Computed values

monoclinic LaCo3O6 (No. 12), evaluated at temperature T = 300 K | r2SCAN+U | single-grain lattice thermal conductivity κ_l (a axis, 100 nm grain) 30 W/m·K | single-grain lattice thermal conductivity κ_l (b axis, 100 nm grain) 25 W/m·K | single-grain lattice thermal conductivity κ_l (c axis, 100 nm grain) 7.7 W/m·K
BeP2 (P41212), at 300 K | r2SCAN | single-grain lattice thermal conductivity κ_l (a axis, 100 nm grain) 19 W/m·K | single-grain lattice thermal conductivity κ_l (b axis, 100 nm grain) 19 W/m·K | single-grain lattice thermal conductivity κ_l (c axis, 100 nm grain) 11 W/m·K
monoclinic K6Si2O7 (No. 14), evaluated at temperature T = 300 K | r2SCAN | single-grain lattice thermal conductivity κ_l (b axis, 100 nm grain) 0.90 W/m·K | single-grain lattice thermal conductivity κ_l (c axis, 100 nm grain) 0.83 W/m·K
CaNbSbO6 (P-31c), at 600 K | r2SCAN | single-grain lattice thermal conductivity κ_l (a axis, 100 nm grain) 3.1 W/m·K | single-grain lattice thermal conductivity κ_l (b axis, 100 nm grain) 3.1 W/m·K | single-grain lattice thermal conductivity κ_l (c axis, 100 nm grain) 1.6 W/m·K
rhombohedral MgIn2SnO6 (No. 146), evaluated at temperature T = 300 K | r2SCAN | single-grain lattice thermal conductivity κ_l (a axis, 100 nm grain) 5.4 W/m·K | single-grain lattice thermal conductivity κ_l (b axis, 100 nm grain) 5.4 W/m·K | single-grain lattice thermal conductivity κ_l (c axis, 100 nm grain) 5.2 W/m·K
orthorhombic La2Te2S (No. 36), evaluated at temperature T = 600 K | r2SCAN+rVV10 | single-grain lattice thermal conductivity κ_l (a axis, 100 nm grain) 0.95 W/m·K | single-grain lattice thermal conductivity κ_l (b axis, 100 nm grain) 0.58 W/m·K | single-grain lattice thermal conductivity κ_l (c axis, 100 nm grain) 0.75 W/m·K
monoclinic BaNbF7 (No. 11), evaluated at temperature T = 300 K | r2SCAN | single-grain lattice thermal conductivity κ_l (a axis, 100 nm grain) 0.70 W/m·K | single-grain lattice thermal conductivity κ_l (b axis, 100 nm grain) 0.79 W/m·K | single-grain lattice thermal conductivity κ_l (c axis, 100 nm grain) 0.84 W/m·K
wollastonite-2M (CaSiO3), evaluated at temperature T = 600 K | r2SCAN | single-grain lattice thermal conductivity κ_l (a axis, 100 nm grain) 2.0 W/m·K | single-grain lattice thermal conductivity κ_l (b axis, 100 nm grain) 3.1 W/m·K | single-grain lattice thermal conductivity κ_l (c axis, 100 nm grain) 1.8 W/m·K
tetragonal In2TeSe2 (No. 109), evaluated at temperature T = 300 K | r2SCAN+rVV10 | single-grain lattice thermal conductivity κ_l (a axis, 100 nm grain) 0.85 W/m·K | single-grain lattice thermal conductivity κ_l (b axis, 100 nm grain) 0.85 W/m·K | single-grain lattice thermal conductivity κ_l (c axis, 100 nm grain) 0.69 W/m·K
monoclinic PrY3S6 (No. 11), evaluated at temperature T = 600 K | r2SCAN | single-grain lattice thermal conductivity κ_l (a axis, 100 nm grain) 1.1 W/m·K | single-grain lattice thermal conductivity κ_l (b axis, 100 nm grain) 2.0 W/m·K | single-grain lattice thermal conductivity κ_l (c axis, 100 nm grain) 1.4 W/m·K
tetragonal MgNiO2 (No. 141), evaluated at temperature T = 600 K | r2SCAN+U | single-grain lattice thermal conductivity κ_l (a axis, 100 nm grain) 7.8 W/m·K | single-grain lattice thermal conductivity κ_l (b axis, 100 nm grain) 7.8 W/m·K | single-grain lattice thermal conductivity κ_l (c axis, 100 nm grain) 7.4 W/m·K
MnHfBr6 (P-31c), at 300 K | r2SCAN+U+rVV10 | single-grain lattice thermal conductivity κ_l (a axis, 100 nm grain) 1.0 W/m·K | single-grain lattice thermal conductivity κ_l (b axis, 100 nm grain) 1.0 W/m·K | single-grain lattice thermal conductivity κ_l (c axis, 100 nm grain) 0.37 W/m·K